{"compound": "Ba3AsAt2", "space_group": "C2/m", "method": "r2SCAN+rVV10", "unit-cell volume (24 atoms) [Å³]": 1029}
{"compound": "Li2SiS3", "space_group": "Cc", "method": "DFT (r2SCAN)", "unit-cell volume [Å³]": 467.0, "number of atoms in the cell": 24, "volume per atom [Å³]": 19.46}
{"compound": "cubic Fe7Ru", "space_group": "Fm-3m", "method": "DFT-PBEsol", "unit cell volume [Å³]": 335.9, "number of atoms in the cell": 32}
{"compound": "NbTe4", "space_group": "P4/mcc", "method": "DFT (LDA)", "cell volume V [Å³]": 280.8, "number of atoms in the cell": 10}
{"compound": "Pb4C3Ge", "space_group": "R3m", "method": "rVV10", "cell volume V (hexagonal axes, 24 atoms) [Å³]": 550.8, "volume per atom [Å³]": 22.95}
{"compound": "Zr2Cd3", "space_group": "I4/mmm", "method": "DFT (r2SCAN)", "cell volume V [Å³]": 213.8, "number of formula units Z": 2, "volume per atom [Å³]": 21.38}
{"compound": "monoclinic ZnCdSSe", "space_group": "Pm", "method": "DFT-PBE", "unit-cell volume [Å³]": 197.9, "number of formula units Z": 2}
{"compound": "orthorhombic Re2P", "space_group": "Pnma", "method": "BLYP", "cell volume [Å³]": 174.8, "number of atoms in the cell": 12}
{"compound": "crednerite CuMnO2", "method": "PBE+D3", "unit cell volume [Å³]": 91.60, "number of formula units Z": 2}
{"compound": "Ga2AlBP4", "space_group": "I-42m", "method": "DFT (r2SCAN)", "volume of the conventional unit cell (Z = 2) [Å³]": 285.7}
{"compound": "NaAcMg4Zn12N12", "space_group": "P312", "method": "r2SCANh", "cell volume V (30 atoms) [Å³]": 350.1}
{"compound": "monoclinic Cu2SiSe3", "space_group": "Cc", "method": "hybrid DFT (HSE06)", "cell volume (Z = 4) [Å³]": 505.9}